Simulation summary

Calculations on CrSbSe2 (R-3m, rhombohedral) with r2SCAN yield an energy above hull (E_hull) of 91 meV atom⁻¹, a cohesive energy per atom of 3.27 eV per atom, a density of states at the Fermi level of 0.17 per eV per atom, an unrenormalized Sommerfeld coefficient γ0 of 1.56 mJ/(mol K²), a ρ of 5.76 g/cm^3 and a spin-orbit-corrected formation energy per atom of -0.497 eV per atom.
Calculations on LaPdSi3 (I4mm) with r2SCAN yield an energy above hull (E_hull) of 5 meV atom⁻¹, a cohesive energy per atom of 5.13 eV per atom, a density of states at the Fermi level of 0.25 per eV per atom, an unrenormalized Sommerfeld coefficient γ0 of 3.00 mJ/(mol K²) and a ρ of 5.95 g/cm^3.
With r2SCAN+DMFT at 600 K with a fixed double counting, we obtain for Lu2Fe3CoSi4 (P4/nmm, tetragonal) (double counting: fixed, bands: r2scan, kelvin: 600) a magnetic-ion contribution to the states at the poorer edge of the DMFT gap (0 if there is no gap or a wide band sets it) of 0.00 % and an electronic heat capacity coefficient by DMFT of 54 mJ/(mol K²).
With PBEsol+DMFT, we obtain for the (001) face of Cr3Co (Cmcm, orthorhombic) (film thickness 8.0 Å) a γ of 38.344 mJ/(mol K²).
Calculations on MgMnO2 (R-3m, rhombohedral) with r2SCAN+U yield a constant-volume heat capacity at 50 K of 6.0 J/(mol K), a constant-volume heat capacity at 100 K of 27.6 J/(mol K), a constant-volume heat capacity at 200 K of 63.6 J/(mol K), a constant-volume heat capacity at 298 K of 80.0 J/(mol K), a constant-volume heat capacity at 600 K of 94.0 J/(mol K) and a constant-volume heat capacity at 1000 K of 97.6 J/(mol K).
With r2SCAN+rVV10, we obtain for Tl3CrSn2Se6 (C2/m, monoclinic) an energy above hull (E_hull) of 20 meV atom⁻¹, a cohesive energy per atom of 3.37 eV per atom, a density of states at the Fermi level of 0.32 per eV per atom, an unrenormalized Sommerfeld coefficient γ0 of 9.0 mJ/(mol K²), a ρ of 7.36 g/cm^3 and a spin-orbit-corrected formation energy per atom of -0.510 eV per atom.
With r2SCAN, we obtain for CrPd5P (P4/mmm, tetragonal) an energy above hull (E_hull) of 0.0 meV atom⁻¹, a cohesive energy per atom of 4.29 eV per atom, a density of states at the Fermi level of 0.50 per eV per atom, an unrenormalized Sommerfeld coefficient γ0 of 8.26 mJ/(mol K²) and a ρ of 9.79 g/cm^3.
With r2SCAN+U+rVV10, we obtain for RbTi2Cl8 (P-1, triclinic) an energy above hull (E_hull) of 127 meV atom⁻¹, a density of states at the Fermi level of 0.93 per eV per atom, an unrenormalized Sommerfeld coefficient γ0 of 24.1 mJ/(mol K²) and a ρ of 2.44 g/cm^3.